Simulation summary

Calculations on MgCd3SeTe3 (space group Cm) with r²SCAN-L yield a volume of the unit cell of 532.3 Å³ and a number of formula units Z of 2.
Calculations on ordered AgCl0.5Br0.5 (space group Amm2) with DFT (PBEsol) yield a volume of the unit cell of 169.2 Å³ and a number of atoms in the cell of 8.
Calculations on monoclinic NbTe2 with rVV10 yield a volume of the unit cell (Z = 6) of 496.9 Å³ and a volume per atom of 27.61 Å³.
Calculations on C5MoTa4 (space group I4/m) with r2SCAN meta-GGA yield a volume of the unit cell (20 atoms) of 219.6 Å³.
Calculations on AlAs3BiIn3 (space group R3m) with PET-OMat-S (machine-learned potential) yield a volume of the unit cell (hexagonal axes) of 729.8 Å³ and a number of formula units Z of 3.
Calculations on BaCuScSe3 (space group Cmcm) with r2SCAN meta-GGA yield a volume of the unit cell of 579.6 Å³ and a number of formula units Z of 4.
Calculations on CoLa2 (space group C2/m) with r²SCAN+rVV10 yield a volume of the unit cell of 332.8 Å³ and a number of formula units Z of 4.
With r2SCAN meta-GGA, we obtain for Ga4LuYb (space group Pmma) a volume of the unit cell (12 atoms) of 233.8 Å³.